Computed values

crystal; space group; lab value; method; result
Cr2O7P; P21; -; r2SCAN+U; "shear modulus 34 GPa; Young's modulus 83 GPa"
RuSe2; Pnnm; RuSe2 (pyrite, Pa-3): density 8.25 g/cm³; DFT (r2SCAN); "shear modulus 90.9 GPa; Young's modulus 225 GPa; transverse contraction ratio 0.23; mass density 7.80 g/cm3; K 141 GPa; A^U 0.45"
CaLa2Bi3; Immm; -; r2SCAN+rVV10; "shear modulus 15.1 GPa; Young's modulus 40.7 GPa; transverse contraction ratio 0.35; mass density 7.32 g/cm3; K 45.7 GPa; A^U 5.9"
B3CoW3; Cmcm; -; DFT (r2SCAN); "shear modulus 223 GPa; Young's modulus 554 GPa; transverse contraction ratio 0.24; mass density 14.9 g/cm3; K 361 GPa; A^U 0.11"
MnRe3Ta2; P63/mmc; -; DFT (r2SCAN); "shear modulus 95 GPa; Young's modulus 255 GPa"
BaCaAu4; P6/mmm; -; DFT (r2SCAN); "shear modulus 18.0 GPa; Young's modulus 49.3 GPa; transverse contraction ratio 0.37; mass density 10.5 g/cm3; K 56.1 GPa; A^U 0.80"
Gd3MoO7; Pnma; -; r2SCAN+U; "shear modulus 69.6 GPa; Young's modulus 179 GPa; transverse contraction ratio 0.29; mass density 7.59 g/cm3; K 133 GPa; A^U 0.40"
AgSc6Zr2; P-62m; -; DFT (r2SCAN); "shear modulus 35.6 GPa; Young's modulus 91.0 GPa; transverse contraction ratio 0.28; mass density 4.44 g/cm3; K 67.9 GPa; A^U 0.03"
Ba8CaMg2; Immm; -; DFT (r2SCAN); "shear modulus 5.2 GPa; Young's modulus 13.4 GPa; transverse contraction ratio 0.28; mass density 3.34 g/cm3; K 10.1 GPa; A^U 1.1"
C4HgN4S4Zn; I-4; -; DFT (r2SCAN); "shear modulus 4.4 GPa; Young's modulus 11.3 GPa; transverse contraction ratio 0.29; mass density 2.91 g/cm3; K 6.2 GPa; A^U 3.5"
As2Ni2SrY; P-3m1; -; DFT (r2SCAN); "shear modulus 48.4 GPa; Young's modulus 124 GPa; transverse contraction ratio 0.28; mass density 6.21 g/cm3; K 89.7 GPa; A^U 0.18"
Al8Cr4Nd; I4/mmm; -; DFT (r2SCAN); "shear modulus 84.1 GPa; Young's modulus 195 GPa; transverse contraction ratio 0.16; mass density 4.38 g/cm3; K 95.4 GPa; A^U 0.08"
Ga4Ta3Zr2; P21/c; -; DFT (r2SCAN); "shear modulus 95.9 GPa; Young's modulus 240 GPa; transverse contraction ratio 0.25; mass density 10.5 g/cm3; K 161 GPa; A^U 0.05"
B2CoLaRu; I-4m2; -; DFT (r2SCAN); "shear modulus 67.3 GPa; Young's modulus 173 GPa; transverse contraction ratio 0.28; mass density 7.30 g/cm3; K 128 GPa; A^U 1.4"
Au2Ca2Mg; P4/mbm; -; DFT (r2SCAN); "shear modulus 20.6 GPa; Young's modulus 54.7 GPa; transverse contraction ratio 0.33; mass density 6.76 g/cm3; K 52.7 GPa; A^U 0.77"
Cu3La5; P4/mmm; -; DFT (r2SCAN); "shear modulus 20.7 GPa; Young's modulus 53.1 GPa; transverse contraction ratio 0.29; mass density 6.62 g/cm3; K 41.0 GPa; A^U 0.07"